Crystal	Space group	Method	N_4d(EF) of Pd in states/(eV·Pd atom)	N_5s(EF) of Sn in states/(eV·Sn atom)	N_5p(EF) of Sn in states/(eV·Sn atom)
intermetallic Pd3Sn2	#72	r2SCAN	0.25	0.11	0.43